Computed values

hexagonal ordered W₀.₅Mo₀.₅S₂ (space group P6̄m2, no. 187) / PBE+D3(BJ) / volume of the unit cell: 104.2 Å³ / number of atoms in the cell: 6
B20 CoSi (space group P213) / PBEsol / volume of the unit cell (8 atoms): 84.90 Å³
trigonal TiNb₃O₈ (space group P3̄m1, no. 164) / rev-vdW-DF2 / cell volume V (Z = 1): 150.9 Å³ / volume per atom: 12.57 Å³
trigonal Ag₂(PF₆)F₂ (space group P3̄m1, no. 164) / r2SCAN / unit cell volume (Z = 1): 153.3 Å³
hexagonal diamond Si (space group P63/mmc) / PET-OMAD-S (machine-learned potential) / unit cell volume (4 atoms): 80.12 Å³
orthorhombic NaCaPd₂P₂ (space group Pmc2₁, no. 26) / r2SCAN / unit cell volume (12 atoms): 233.9 Å³ / volume per atom: 19.49 Å³
hexagonal Ni2In (space group P63/mmc) / PBEsol / conventional cell volume: 80.79 Å³ / number of formula units Z: 2
tetragonal LiCu₂VO₄ (space group I4̄2m, no. 121) / r²SCAN+U / unit cell volume: 180.6 Å³ / number of atoms in the cell: 16 / volume per atom: 11.29 Å³
rhombohedral Cd₂STe (space group R3̄m, no. 166) / PET-OMat-S (machine-learned potential) / conventional cell volume (hexagonal axes): 297.1 Å³ / number of formula units Z: 3 / volume per atom: 24.76 Å³
monoclinic K₃Pu₂ZrSe₆ (space group C2/m, no. 12) / r²SCAN+rVV10 / cell volume (24 atoms): 685.0 Å³ / volume per atom: 28.54 Å³
AlSnTe (space group C2/m) / HSE06+D3(BJ) / unit-cell volume: 371.3 Å³ / number of formula units Z: 4
hexagonal InB₅N₆ (space group P6̄2m, no. 189) / GFN1-xTB (tight binding) (remark: doubtful: it relaxed to a cell whose proportions differ from the given one's by over 8%) / cell volume V (Z = 1): 144.6 Å³ / volume per atom: 12.05 Å³
C40 TaSi₂ / PET-OMat-S (machine-learned potential) / volume of the unit cell (Z = 3): 132.3 Å³
trigonal TiMo₃S₄Se₄ (space group P3m1, no. 156) / rVV10 / unit cell volume (12 atoms): 242.6 Å³ / volume per atom: 20.21 Å³
tetragonal U₂FeSi (space group I4/mcm, no. 140) / r2SCAN / conventional cell volume: 591.4 Å³ / number of atoms in the cell: 32
tetragonal Cd₃SeTe₂ (space group I4̄m2, no. 119) / PBEsol / unit cell volume (12 atoms): 385.7 Å³ / volume per atom: 32.14 Å³